Calculated properties

## SrCaAu2Zn in Imm2, +1% uniaxial strain along [001]
r2SCAN results
longest distance from Sr to its first shell of neighbours: 3.927 Å
mean transverse strain: -0.250 %